Calculated properties

compound & symmetry & system & functional & remark & result \\
\hline
ordered Mg0.4Cd0.2Zn0.4Te & I-4m2 & - & strained cells' levels (r2SCAN, without spin-orbit coupling) & - & electrons' deformation potential 4.7 eV \\
Co3RuB5 & Cm & - & r²SCAN & - & shear modulus 122 GPa; Young's modulus 316 GPa \\
amorphous boron germanium silicon oxide (B0.44Ge0.36Si0.2O1.78) & - & - & r2SCAN+rVV10 & a learned potential made the glass; this method failed its lab check; its conductivities tend to be low & Allen-Feldman thermal conductivity at 300 K 0.499 W/(m K); thermal diffusivity at 300 K 0.293 mm²/s \\
FeCoNiB3 & Cm & neutral Ni vacancy (site 2 of 2), 36-atom cell, from the pure elements & N12 & doubtful: it includes the strain energy of another functional's geometry & formation energy 2.7 eV \\
Ta2Nb3 & Fmmm & - & TM & - & theoretical band gap 0.0 eV \\
Cs2SiTeSeS & C2/m & - & r2SCAN+rVV10 & - & theoretical band gap 2.5 eV \\
Nb2MoO8 & P1 & - & r²SCAN & signs depend on the cell's orientation & Pockels coefficient (r11) 6.24 pm/V; Pockels coefficient (r53) 5.45 pm/V; Pockels coefficient (r43) 4.12 pm/V; Pockels coefficient (r22) 3.84 pm/V; Pockels coefficient (r32) 1.25 pm/V; Pockels coefficient (r31) 1.13 pm/V \\
CoRhSi4 & I41/amd & spin-orbit: if heavy & r2SCAN with the coupling to phonons & - & Sommerfeld coefficient γ in r2SCAN, with any correction for spin-orbit coupling 6.73 mJ/(mol K²) \\